Simulation summary

## KOH·4H2O (Cm)
optB86b-vdW results
unit cell volume: 243.0 Å³
number of formula units Z: 2